Computed values

At the r2SCAN+rVV10 level, NaSi2P5 in Cm shows a total spin moment per formula unit of 0.00 μB.
At the r2SCAN+rVV10 level, Co5WSi4 in P4/mmm (remark: another spin order may be lower) shows a total spin moment per formula unit of 4.16 μB.
At the DFT-r2SCAN level, LiSn4S8 in P-3m1 shows a net moment of 0.00 μB/formula unit.
At the DFT-r2SCAN level, Sc7Pt2Te2 in Imm2 shows a net magnetic moment of 0.72 μB/formula unit.